C$_{15}$H$_{12}$Br$_2$N$_2$O$_3$ (Cc), point defect F$_{O}$, on the 4a site, fractional coordinates 0.22, 0.09, 0.71
functional: r2SCAN+rVV10 with HSE06 band edges
(+1/0) CTL above the VBM: 1.63 eV
donor ionization energy (+1/0): 1.56 eV

Li8Nb2O9 (P-1), interstitial Nb
functional: DFT-HSE06
(+2/+1) CTL above the VBM: 3.95 eV
(+2/+1) CTL below the CBM: 0.99 eV
(+1/0) CTL above the VBM: 4.27 eV
donor ionization energy (+1/0): 0.66 eV

monoclinic hafnium oxide (P2$_1$/c), Ba$_{Hf}$–Ca$_{Hf}$ complex
functional: PBE0
remark: the host may rearrange around Ba_Hf–Ca_Hf(-2)
(−2/−4) CTL above the VBM: 2.73 eV

rutile tin dioxide, Va$_{O}$–H$_{i}$ complex
functional: PBE0
remark: the atom fills the vacancy
(+3/+1) CTL above the VBM: 2.23 eV

Hg$_2$(AsO$_4$)F (C2/c), point defect Va$_{Hg}$, 8f (0.15, 0.39, 0.84)
functional: r2SCAN with HSE06 band edges
(−1/−2) CTL above the VBM: 1.13 eV
(−1/−2) CTL below the CBM: 1.07 eV

platinum disulfide (R$\bar{3}$m), point defect Br$_{S}$
functional: r2SCAN+rVV10 with HSE06 band edges
(+1/0) CTL above the VBM: 1.17 eV
donor ionization energy (+1/0): 0.59 eV

Mg$_2$TeSe (Cm), point defect Va$_{Te}$, on the 2a site, fractional coordinates 0.67, 0, 0.53
functional: DD-RSH-CAM
remark: further charges may be stable
(+2/0) CTL above the VBM: 2.12 eV
(+2/0) CTL below the CBM: 1.63 eV
acceptor ionization energy (0/−1): 3.38 eV
(0/−1) CTL below the CBM: 0.37 eV

AgIn2SbTe2 (Cmc21), Sn on In's site
functional: DFT-HSE06
(+1/0) CTL above the VBM: 0.33 eV
donor ionization energy (+1/0): 0.15 eV
acceptor ionization energy (0/−1): 0.38 eV
(0/−1) CTL below the CBM: 0.10 eV

cadmium telluride, point defect Te$_{Cd}$
functional: DFT-HSE06
remark: further charges may be stable
(+2/+1) CTL above the VBM: 0.27 eV
(+2/+1) CTL below the CBM: 1.31 eV
(+1/0) CTL above the VBM: 0.49 eV
donor ionization energy (+1/0): 1.08 eV
(0/−2) CTL above the VBM: 1.45 eV
(0/−2) CTL below the CBM: 0.12 eV

Ba3Sn2P4 (P21/c), P vacancy, site 4e at 0.07 0.68 0.2
functional: DFT-HSE06
remark: further charges may be stable
(+1/0) CTL above the VBM: 1.33 eV
donor ionization energy (+1/0): 0.02 eV

niobium dioxide (P2$_1$/c), point defect F$_{O}$, 4e site (0.4, 0.2, 0.61)
functional: DD-RSH-CAM
remark: further charges may be stable
(+1/0) CTL above the VBM: 1.12 eV
donor ionization energy (+1/0): 0.01 eV

amorphous Si$_{40}$N$_{40}$O$_{20}$, point defect Eu$_{Si}$, ⟨…⟩ over sites
functional: DFT-HSE06
remark: this method failed its lab check in oxides; a learned potential made the glass; the carrier often lies away from the defect
acceptor ionization energy (0/−1): 1.38 eV
(0/−1) CTL below the CBM: 3.30 eV

Mg2Al2S5 (P-3m1), Mg vacancy
functional: r2SCAN+rVV10 with HSE06 band edges
remark: further charges may be stable
(+3/+2) CTL above the VBM: 0.06 eV
(+3/+2) CTL below the CBM: 2.88 eV
(+2/0) CTL above the VBM: 0.57 eV
(+2/0) CTL below the CBM: 2.37 eV
(−1/−2) CTL above the VBM: 1.31 eV
(−1/−2) CTL below the CBM: 1.62 eV

MgHfN$_2$ (I4$_1$/amd), point defect Nb$_{Hf}$
functional: DD-RSH-CAM
remark: further charges may be stable
(+1/0) CTL above the VBM: 2.00 eV
donor ionization energy (+1/0): 0.00 eV

HZO (Pc), Va$_{Hf}$–H$_{i}$ complex, ordered alloy
functional: DFT-r2SCAN
remark: v_Hf–H_i(-5) may not be converged
(−3/−5) CTL above the VBM: 4.23 eV

Cd$_3$Se$_2$S (Cc), point defect Va$_{Cd}$, on the 4a site, fractional coordinates 0.02, 0.42, 0.01
functional: DFT-HSE06
remark: further charges may be stable
(+2/0) CTL above the VBM: 0.58 eV
(+2/0) CTL below the CBM: 1.11 eV
(0/−2) CTL above the VBM: 0.82 eV
(0/−2) CTL below the CBM: 0.87 eV

MgCdTe2 (Pmc21), F on Te's site, site 2a at 0 0.16 0.63
functional: DFT-HSE06
(+1/−1) CTL above the VBM: 1.73 eV
(+1/−1) CTL below the CBM: 0.69 eV

monoclinic fergusonite lutetium niobate, point defect Nb$_{i}$
functional: DD-RSH-CAM
(+2/+1) CTL above the VBM: 3.65 eV
(+2/+1) CTL below the CBM: 2.64 eV
(+1/0) CTL above the VBM: 4.58 eV
donor ionization energy (+1/0): 1.72 eV
acceptor ionization energy (0/−1): 4.97 eV
(0/−1) CTL below the CBM: 1.32 eV

IrPS (P2$_1$3), point defect Va$_{P}$
functional: DD-RSH-CAM
(+1/0) CTL above the VBM: 1.09 eV
donor ionization energy (+1/0): 1.44 eV
acceptor ionization energy (0/−1): 1.52 eV
(0/−1) CTL below the CBM: 1.00 eV
(−1/−2) CTL above the VBM: 1.92 eV
(−1/−2) CTL below the CBM: 0.61 eV

Cu$_2$InGaS$_4$ (I$\bar{4}$), point defect Sn$_{In}$
functional: DFT-HSE06
(+1/0) CTL above the VBM: 1.32 eV
donor ionization energy (+1/0): 0.35 eV
acceptor ionization energy (0/−1): 1.55 eV
(0/−1) CTL below the CBM: 0.13 eV

cubic diamond (C), Er on a lattice site
functional: r2SCAN with HSE06 band edges
remark: 4f levels left out
(+2/+1) CTL above the VBM: 0.23 eV
(+2/+1) CTL below the CBM: 5.08 eV
(+1/0) CTL above the VBM: 1.13 eV
donor ionization energy (+1/0): 4.17 eV
acceptor ionization energy (0/−1): 2.49 eV
(0/−1) CTL below the CBM: 2.82 eV

h-BN (P63/mmc), C on N's site next to a vacancy of B
functional: DFT-r2SCAN
remark: C_N–v_B can rearrange into a lower defect
(−1/−2) CTL above the VBM: 2.99 eV

corundum (alumina), C$_{Al}$–Cl$_{O}$ complex
functional: DFT-HSE06
remark: a lower state of C_Al–Cl_O(+3) may be missing; C_Al–Cl_O can rearrange into a lower defect
(+3/+2) CTL above the VBM: 0.64 eV
(+3/+2) CTL below the CBM: 7.47 eV

kermesite (antimony oxysulfide), point defect N$_{S}$, lattice site 2i, frac. coords [0.49, 0.31, 0.2]
functional: r2SCAN+rVV10 with HSE06 band edges
remark: further charges may be stable
acceptor ionization energy (0/−1): 0.21 eV
(0/−1) CTL below the CBM: 1.74 eV